When a substitutionally disordered alloy of ZnSnP₁.₇₉₂Sb₀.₂₀₈ (space group I-42d) is calculated with hybrid DFT (HSE06), the gap from the valence-band maximum to the conduction-band edge at zone-boundary k = (0.5, 0.5, 0) is 1.68 eV, the gap from the valence-band maximum to the conduction-band edge at zone-boundary k = (0, 0, 1) is 1.84 eV and the conduction band edge near k = (0, 0, 0.69) relative to the VBM is 1.86 eV. When a substitutionally disordered alloy of GaP₀.₇₅₆Sb₀.₂₄₄ (space group F-43m) is calculated with hybrid DFT (HSE06), the E_c(L) − E_VBM is 1.87 eV and the conduction band edge near k = (0.35, 0.35, 0.35) relative to the VBM is 2.03 eV. We ran hybrid DFT (HSE06) on a substitutionally disordered alloy of MoO₀.₁₂₈S₁.₈₇₂ (space group R3m) and found that its conduction band edge near k = (0.18, 0.18, 0) relative to the VBM is 1.57 eV.